Simulation summary

With r2SCAN meta-GGA, we obtain for ZrCoPd2 (P4/mmm) a unit cell volume (4 atoms) of 60.36 Å³ and a volume per atom of 15.09 Å³. With r2SCAN meta-GGA, we obtain for NiCuAl3 (P3m1) a unit cell volume of 69.95 Å³ and a number of formula units Z of 1. Calculations on Ca3GaN3 (Cm) with r2SCAN meta-GGA yield a unit cell volume of 212.2 Å³ and a number of formula units Z of 2. Calculations on Cs4PtI2 (Cmmm) with GGA-PBE yield a unit cell volume (14 atoms) of 936.5 Å³. With HSE06 hybrid DFT, we obtain for ordered Ga0.25Al0.75Sb (Pmm2) a unit cell volume (8 atoms) of 234.0 Å³. Calculations on MoH2 (Fm-3m) with r2SCAN meta-GGA yield a unit cell volume (Z = 4) of 84.84 Å³. With DFT-LDA, we obtain for Ta2C (P-31m) a unit cell volume of 120.8 Å³ and a number of atoms in the cell of 9. With SevenNet-l3i5 (machine-learned potential), we obtain for Al4CO4 (Cmc21) a unit cell volume of 456.6 Å³ and a number of atoms in the cell of 36. Calculations on MnCo3Al2 (P4/mmm) with PET-OMat-S (machine-learned potential) yield a unit cell volume of 69.57 Å³ and a number of atoms in the cell of 6. With PET-OMat-S (machine-learned potential), we obtain for Al2Cu (Immm) a unit cell volume (Z = 2) of 87.42 Å³. Calculations on ordered SrZr0.5Hf0.5S3 (P-3m1) with SevenNet-0 (machine-learned potential) yield a unit cell volume (10 atoms) of 254.9 Å³. Calculations on C15 HfW2 (Fd-3m) with PET-OMAD-S (machine-learned potential) yield a unit cell volume (24 atoms) of 429.9 Å³. Calculations on MoSi3C4 (P3m1) with GGA-PBE yield a unit cell volume of 89.10 Å³ and a number of atoms in the cell of 8. Calculations on InPO4 (I-4) with SG4 yield a unit cell volume (12 atoms) of 213.4 Å³. With HSE06 hybrid DFT, we obtain for InAsO4 (Cmmm) a unit cell volume (12 atoms) of 131.0 Å³. Calculations on MnH(NH2) (Pma2) with r²SCAN+rVV10 yield a unit cell volume of 91.10 Å³ and a number of formula units Z of 2.